Task: estimate the r2SCAN result for TaCrSi (space group P-62m).
Answer: imaginary part of the interband dielectric function at 3 eV 22 and imaginary part of the interband dielectric function at 5 eV 9.7